Simulation summary

YCF [C2/m, #12], spin-orbit: if heavy
functional: phonons alone in r²SCAN, at 300 K
ρph(300 K): 28.90 μΩ cm
electronic mean free path ℓ at T = 300 K from r²SCAN, with any spin–orbit coupling correction included: 7.2 nm